DFT results

ScIrIn2 [Cmcm, orthorhombic] by r²SCAN → average Sc Bader charge 1.60 e, average Ir Bader charge -1.79 e, average In Bader charge 0.10 e
Bi2Mo3O12 [P21/c], Cl on O's site, site 4e at 0.38 0.21 0.43 by r²SCAN with HSE06 band edges (remark: further charges may be stable) → (+/0) level relative to the valence band maximum 2.86 eV, (+/0) level's depth below the conduction band minimum 0.83 eV
Y3Rh2Ge2 [Pbcm, orthorhombic] by r²SCAN → electronic DOS at the Fermi energy 0.58 per eV per atom
LaAgC [C2/m] by r²SCAN → lanthanum 5d occupation number per atom 2.0, band center ε_5d − E_F of occupied La states -2.54 eV, lanthanum 4f occupation number per atom 0.2, band center ε_4f − E_F of occupied La states -2.38 eV, silver 4d occupation number per atom 9.8, band center ε_4d − E_F of occupied Ag states -5.19 eV
AgPbI3 [Cmc21, orthorhombic] by r²SCAN+rVV10 → heat of formation -0.52 eV per atom
C8H8Cu3Na2O16 [P-1, triclinic] by r²SCAN+rVV10 → elastic constant C24 -1.9 GPa, elastic constant C25 4.5 GPa, elastic constant C26 -4.5 GPa, elastic constant C34 3.0 GPa, elastic constant C35 1.2 GPa, elastic constant C36 -0.2 GPa
TaNb2W [P4/mmm] by r²SCAN → average QTAIM atomic volume of Ta 18.5 Å³, average QTAIM atomic volume of Nb 15.7 Å³, average QTAIM atomic volume of W 19.8 Å³
Pd2CuAl [I4/mmm], (100) surface, 8.0 Å film by r²SCAN → γ_surf 1.73 J m-2
strontium pyroniobate (Sr2Nb2O7) [Cmcm, orthorhombic] by r²SCAN → bulk modulus K 131 GPa
barium calcium carbonate (BaCa(CO3)2) [C2/c, monoclinic] by r²SCAN → electron mass 17° off the ab-plane normal 1.7 m0, m_e* at 17° from a 2.5 m0, m_e* along b 4.7 m0
Sc4CoAg3 [P4/mmm] by r²SCAN → cell volume per atom 18.9 Å^3/atom
BaScZn10 [Pmmm] by r²SCAN → hyperbolic window width 0.00 eV, average interband ε₂ between 800 and 2500 nm 35
MgZn2Te3 [Cc] by r²SCAN+rVV10 and r²SCAN → electron Fröhlich coupling constant 0.342, e⁻ polaron binding energy 9.6 meV, polaron mass for electrons 0.15 m0, hole Fröhlich coupling constant 0.681, E_b (hole polaron) 19 meV, average LO phonon energy 28 meV
CaRhPd2In4 [R-3m, rhombohedral] by r²SCAN → volume-normalised absorption cross-section of a small spherical particle in water over 400–700 nm 26 μm²/μm³, volume-normalised absorption cross-section of a small spherical particle in water over 700–1350 nm 5.7 μm²/μm³
VNi6Zn5 [Cmmm, orthorhombic] by r²SCAN → V-site V_zz -0.62 ×10²¹ V/m², quadrupole asymmetry parameter for vanadium 0.17, unsigned quadrupole coupling constant (QCC) of V 0.777 MHz, highest NQR transition frequency for V 0.166 MHz
double perovskite Cs2KEuCl6 by r²SCAN+rVV10 → electron effective mass for density of states calculations 4.5 m0, conduction band effective density of states N_c at 300 K 2.4e+20 per cm³, energy separation to the next conduction band of the same spin 4.91 eV, ΔE from CBM to opposite-spin CBM 3.97 eV, effective mass (holes) 6.2 m0, hole density-of-states effective mass 4.3 m0